DFT results

r2SCAN meta-GGA run on NiGa/aluminum nitride (0001) Schottky junction finished: interfacial energy γ = 1.70 J/m²
r2SCAN+rVV10 run on Ba6 Ge1 O2 (space group C2/m, #12) finished: maximum ρλ over the transport axes = 256 ×10⁻¹⁶ Ω m², charge-current spin polarization P_j = 79 %
r2SCAN+rVV10 run on Ag2 As1 Bi1 Rb4 (space group Amm2, #38) finished: formation energy relative to the convex hull = 7 meV per atom, cohesive energy per atom = 2.33 eV atom⁻¹, D_calc = 4.94 g/cm3, formation energy with SOC = -0.413 eV atom⁻¹
r2SCAN with HSE06 band edges run on zincblende Ge0.5Si0.5 (space group F-43m, #216), Ge-site Sb (Sb_Ge) (remark: further charges may be stable) finished: transition level ε(0/+1) measured from the VBM = 1.07 eV, transition level ε(0/+1) measured down from the CBM = 0.02 eV
r2SCAN meta-GGA run on ordered CuGa0.5Al0.5Se2(102) (space group I-42m, #121), Cu2GaAlSe4-terminated, with Cu2GaAlSe4 beneath finished: calculated surface gap = 0.62 eV
r2SCAN shifted to the HSE06 gap run on Ac1 Li1 O1 Te1 (space group P4/nmm, #129) finished: refractive index perpendicular to the c axis at 589 nm = 2.46, refractive index n in the crystallographic c direction at λ = 589 nm = 2.40
HSE06 hybrid DFT run on In2TiO5 (space group Pnma) finished: electronic dielectric constant = 4.60, refr. index = 2.14, optical anisotropy Δn = 0.117, electronic zero-frequency reflectivity R(0) = 0.132, electronic polarizability = 12.4 Å³ per formula unit
DFT (PBEsol) run on CaBeGe (space group P63/mmc) finished: net magnetization = 0.00 μB per atom